DFT results

Calculations on Cu2NiO4 (space group C2/m) with r2SCAN+U yield an E_form of -0.8 eV/atom.
Calculations on 211 MAX phase Ta2AlC with MS2 yield an E_form of -0.5 eV/atom.
With r2SCAN, we obtain for ScPdGa2 (space group Pnma) an E_form of -0.8 eV/atom.
With r2SCAN, we obtain for PtSiBi (space group C2/m) an E_form of -0.4 eV/atom.
With r2SCAN, we obtain for PbCd4Se5 (space group I-4) an E_form of -0.7 eV/atom.
With r2SCAN, we obtain for Ti4MoSe4 (space group I4/m) an E_form of -1.1 eV/atom.
With revTPSS, we obtain for Ba2ZrGeO6 (space group P4/mmm) an E_form of -2.8 eV/atom.
With HSE06+D3, we obtain for ZnTe (space group R3m) an E_form of -0.5 eV/atom. Experimentally, ZnTe (F-43m) has a formation enthalpy of -28.5 kcal/mol (298 K).
With r2SCAN+U, we obtain for SrNp(PO4)2 (space group Cmce) an E_form of -3.1 eV/atom.
Calculations on PtAu3 (space group R-3m) with PBEsol yield an E_form of 0.0 eV/atom.
With r2SCAN, we obtain for C14 CeOs2 an E_form of -0.2 eV/atom.
With r2SCAN, we obtain for MgTi3Rh4 (space group R-3m) an E_form of -0.8 eV/atom.
Calculations on RbCd4AsP2 (space group R-3m) with r2SCAN+rVV10 yield an E_form of -0.3 eV/atom.
Calculations on Tl3ThF7 (space group Cm) with r2SCAN yield an E_form of -3.1 eV/atom.
Calculations on a random alloy of V0.722Cr0.278Si2 (space group P6222) with r2SCAN yield an E_form of -0.4 eV/atom.
Calculations on CaZnAsF (space group P4/nmm) with rev-vdW-DF2 (remark: doubtful: it includes the strain energy of another functional's geometry) yield an E_form of -1.9 eV/atom.